| Compound | Symmetry | Functional | Result |
|---|---|---|---|
| Ag<sub>2</sub>In | R3m, No. 160 | r2SCAN | unit-cell volume (hexagonal axes) 174.4 Å³; number of atoms in the cell 9; volume per atom 19.38 Å³ |
| VS<sub>2</sub> | P-3m1, No. 164 | r2SCAN+rVV10 | unit-cell volume (3 atoms) 51.30 Å³ |
| SrTiH<sub>4</sub> | R-3m, No. 166 | HSE06 | unit-cell volume (hexagonal axes, 18 atoms) 189.8 Å³ |
| Ag<sub>2</sub>SeO<sub>4</sub> | Fddd, No. 70 | HSE06 | unit-cell volume (56 atoms) 856.2 Å³ |